At the r2SCAN+U level, Li$_4$Mn$_3$Sn$_5$O$_{16}$ (lithium manganese tin oxide) (space group Cm) shows a net spin moment (with spin-orbit coupling) of 5.00 μB per formula unit.
At the r²SCAN level, Ba2 K1 O6 Te1 (space group P2$_1$/c) shows a net spin moment (with spin-orbit coupling) of 1.00 μB per formula unit.
According to r2SCAN+rVV10, La3CSb (space group P63/mmc) has a net spin moment (with spin-orbit coupling) of 0.92 μB per formula unit.
At the r2SCAN+U level, Ce$_3$Th$_2$O$_9$ (cerium thorium oxide) (space group Cm) shows a net spin moment (with spin-orbit coupling) of 1.97 μB per formula unit.
According to r²SCAN, Pd14AuTe (space group Amm2) has a net spin moment (with spin-orbit coupling) of 1.80 μB per formula unit.
According to r²SCAN, intermetallic LaYAuZn (space group P4mm) has a net spin moment (with spin-orbit coupling) of 0.20 μB per formula unit.
At the r²SCAN level, Ba$_3$MgSn$_2$O$_9$ (barium magnesium tin oxide) (space group P-3m1) shows a net spin moment (with spin-orbit coupling) of 2.00 μB per formula unit.
According to r²SCAN, intermetallic Sr$_8$NiAu$_2$ (space group C2/m) has a net spin moment (with spin-orbit coupling) of 0.06 μB per formula unit.